DFT results

We ran r2SCAN meta-GGA on Ta2RuRh (C2/m) and found that its reflectivity for light of wavelength 450 nm is 56 %, its reflectivity for light of wavelength 550 nm is 57 %, its reflectivity for light of wavelength 633 nm is 57 % and its reflectivity for light of wavelength 650 nm is 58 %.

We ran DD-r²SCANH on CuAg3Si2Se6 (P1, no. 1) (at 1 GPa) and found that its theoretical E_gap is 1.76 eV.

When Tl2CuAsO4 (P21) is calculated with r2SCAN meta-GGA, the formation energy per atom is -1.07 eV per atom.

When SrZn2Y (Fm-3m, no. 225) is calculated with DFT (PBEsol) (remark: doubtful: two programs disagree under PBEsol), the e-ph coupling constant is 0.494.

We ran DFT (PBEsol) on AuSnSb2 (Cmmm) and found that its average DOS within approximately ±0.2 eV of the Fermi level is 0.459 states/eV per atom and its Fermi-surface average of vF is 9.376 10⁵ m/s.

When hexagonal Mg(10-11) deposited on hexagonal CrSi2(10-10) is calculated with r²SCAN+rVV10 (remark: this method failed a lab check: work of separation), the interfacial work of separation is 2.29 J m⁻².

We ran r2SCAN meta-GGA on Ca4Ga6O12S (I-43m, no. 217) and found that its average electron effective mass is 0.42 mₑ.

We ran r²SCAN with spin–orbit coupling on CB electrons in SrTi2O5 (Cmcm, no. 63) and found that its thermopower at 600 K for a doping level of 1e+18 cm⁻³ is -734 μV K⁻¹, its thermopower at 600 K for a doping level of 1e+19 cm⁻³ is -536 μV K⁻¹, its thermopower at 600 K for a doping level of 1e+20 cm⁻³ is -339 μV K⁻¹ and its thermopower at 600 K for a doping level of 1e+21 cm⁻³ is -152 μV K⁻¹.

We ran r2SCAN meta-GGA on MnGa2AlS6 (C2/c) (at 600 K) and found that its intragranular κ_lat along the a axis (grain size 100 nm) is 1.4 W/(m K), its lattice contribution to the thermal conductivity along b within one grain of size 100 nm is 1.5 W/(m K) and its lattice contribution to the thermal conductivity along c within one grain of size 100 nm is 1.8 W/(m K).

We ran r²SCAN shifted to the HSE06 gap on K2HI2O6Cl (Pca21) and found that its long-wavelength refractive index is 1.85, its ion-clamped dielectric constant is 3.43, its refractive index at 589 nm is 1.90, its long-wavelength Δn is 0.141, its optical birefringence at 589 nm is 0.169 and its Abbe's number is 22. Experiment gives K2HI2O6Cl (phase not stated) a refractive index of 1.82 (at 1064 nm, greatest principal value).

When LaTcO5 (Cc, no. 9) is calculated with r2SCAN meta-GGA, the density is 4.88 g cm⁻³, the ΔE vs. competing phases is 62 meV per atom and the cohesive energy Ec is 5.75 eV per atom.

When ordered K0.5Li0.5HgCl3 (R-3, no. 148) is calculated with r²SCAN+rVV10, the principal EFG component Vzz at the K site is -1.15 ×10²¹ V/m², the η of the EFG at K is 0.00, the magnitude of e²qQ/h at the K site is 1.68 MHz, the max. NQR freq. (K) is 0.841 MHz, the principal EFG component Vzz at the Li site is -0.01 ×10²¹ V/m² and the η of the EFG at Li is 0.00.